Simulation summary

VAu₅ [C2/m, No. 12]; r2SCAN meta-GGA; B0 146 GPa